With rev-vdW-DF2, we obtain for AuLiSrGeS2Se2 [P1] a ΔEf of -0.96 eV per atom.